{"compound": "MgGeO3", "space_group": "P21/m, monoclinic", "method": "G0W0+BSE", "binding energy of the lowest direct exciton [eV]": 0.871, "energy of the lowest bright exciton [eV]": 5.655, "refractive index at 589 nm with excitons": 1.676, "experiment": "MgGeO3 (phase not stated): refractive index 1.759 (at 589 nm, greatest principal value)"}
{"compound": "AlSiO3", "space_group": "P-31m, trigonal", "system": "biaxial ε∥ = +1.5%, (0001) plane", "method": "G0W0+BSE", "binding energy of the lowest direct exciton [eV]": 0.877, "energy of the lowest bright exciton [eV]": 7.139, "refractive index at 589 nm with excitons": 1.736}